Simulation summary

| compound | space group | functional | bulk over shear modulus | longitudinal sound speed [km/s] | transverse sound speed [km/s] | mean sound speed [km/s] | Debye temperature [K] | minimum lattice thermal conductivity [W/(m K)] |
|---|---|---|---|---|---|---|---|---|
| In2MoO6 | P42/mnm | DFT (r2SCAN) | 2.55 | 6.75 | 3.43 | 3.84 | 495 | 1.4 |